DFT results

Co₂As (dicobalt arsenide) (#38) by r²SCAN → modulus of elasticity in shear 71 GPa, elastic modulus 186 GPa
Sc6Rh5Zn (Immm) by r²SCAN → hyperbolic spectral bandwidth Δ(ħω) 0.00 eV, average imaginary part of the interband relative permittivity (800–2500 nm) 45
Y₃Sn₂Si₂ (#12) by r²SCAN → Y 4d partial density of states at the Fermi level per eV per Y atom 0.64, Sn 5s partial density of states at the Fermi level per eV per Sn atom 0.014, Sn 5p partial density of states at the Fermi level per eV per Sn atom 0.24, Si 3p partial density of states at the Fermi level per eV per Si atom 0.15
In5Sn (R32), neutral Sn vacancy, 24-atom cell, Sn-rich by HSE (remark: doubtful: it includes the strain energy of another functional's geometry) → defect formation enthalpy ΔH_f 0.05 eV
SrScCuTe₃ (#11), (010) surface plane, film thickness 6.3 Å by HSE → surface ionization energy 4.77 eV
AlN (aluminum nitride), substitutional iron on the aluminum site by HSE (remark: shallow levels aren't counted) → upper limit of the stable charge-state range 1 e, lower limit of the stable charge-state range -1 e
SrPtZn₂ (#160) by r²SCAN → bare intraband plasma frequency ħω_p 5.32 eV, smallest eigenvalue of the unscreened plasma frequency tensor 3.21 eV, lowest-energy plasmon 10.68 eV, quasi-static Q_LSPR (−ε_1/ε_2) at 633 nm 1.2, solar absorptance α_s (opaque) 34 %, luminous transmittance T_lum for a 10 nm thin film 48 %
Pb₃₁FeSe₃₂ (#221) by r²SCAN+rVV10 → bulk modulus B_0 55 GPa
D03 triiron silicide by RPBE → single-crystal elastic constant C33 255 GPa, single-crystal elastic constant C44 137 GPa, single-crystal elastic constant C66 137 GPa [experiment: C44 = 135.55 GPa (DO3)]
orthorhombic AlInN₂(110) [wurtzite (10-10)] deposited on rhombohedral RbPrSe₂(101̄1) by r²SCAN+rVV10 with HSE06 band edges (remark: 4f levels left out) → VBM of AlInN₂ relative to RbPrSe₂ -0.457 eV, CBM of AlInN₂ relative to RbPrSe₂ -0.457 eV
La₂Ni₂SnSiAs₂ (#99), +1% (001) biaxial strain by r²SCAN+SOC → DOS near E_F (about ±0.2 eV) 0.577 states/eV per atom
Ni₄Ir (#87) by r²SCAN → calculated band gap 0.00 eV
Cd₅SnS₄Se₂ (#164) by SOGGA → min. optical phonon freq. at Γ (imag. as negative) 38.27 cm-1
Ca₂Bi₄Sb (#139) by r²SCAN+rVV10 → calculated band gap 0.00 eV
SrPd₂Si₂ (#70) by r²SCAN → Pd quadrupolar coupling constant C_Q (absolute value) 73.2 MHz, highest zero-field quadrupole resonance frequency of the Pd nuclei 19.7 MHz, principal component of the electric field gradient at the silicon site 5.36 ×10²¹ V/m², EFG asymmetry (Si) 0.31
amorphous (Ti₀.₂₉Te₀.₇₁)O₂ by r²SCAN+rVV10 (remark: a learned potential made the glass) → density ρ 5.119 g/cm³, Young's modulus E 56.297 GPa, avg. CN of cations 4.419, mean bond length 1.944 Å, energy of formation -1.736 eV/atom